First-principles data

La₂CoC₄ (lanthanum cobalt carbide) in Ibam / r²SCAN / calculated energy band gap: 0.00 eV
HfAc₂O₂N₂ in I4/mmm / HSE / calculated energy band gap: 2.17 eV
HfTl₂Te₃O₁₂ in R3̄m / HSE / calculated energy band gap: 3.53 eV
ordered Hg₀.₇₅Zn₀.₂₅S in Pmn2₁ / HSE / calculated energy band gap: 1.07 eV